Formula, Space group, Case, Functional, Li atoms taken up per formula unit
AlCrO7V, "P21/c, #14", element: Li, the filling of voids (a learned potential's choice of filling), 1